Calculated properties

triclinic BaCo<sub>4</sub>InO<sub>7</sub> (space group P1, #1) by r2SCAN+U -> phonon entropy S<sub>ph</sub>(50 K) 32 J/(mol K), phonon entropy S<sub>ph</sub>(100 K) 99 J/(mol K), phonon entropy S<sub>ph</sub>(200 K) 221 J/(mol K), phonon entropy S<sub>ph</sub>(298 K) 317 J/(mol K), phonon entropy S<sub>ph</sub>(600 K) 519 J/(mol K), phonon entropy S<sub>ph</sub>(1000 K) 679 J/(mol K)